Simulation summary

SrSnxGe1−xO3 (x = 0.75)/PbTiO3 heterojunction, pseudomorphic on K0.5Ag0.5Ta0.75Sb0.25O3(001); a dielectric-dependent hybrid + SOC (remark: this method failed a lab check: barrier for electrons); conduction-band edge of PbTiO3 above that of SrSn0.75Ge0.25O3 -0.00582 eV
PbTiO3/NaSbO3 on CaTiO3(001); a dielectric-dependent hybrid + SOC (remark: this method failed a lab check: barrier for electrons); conduction-band edge of NaSbO3 above that of PbTiO3 -0.654 eV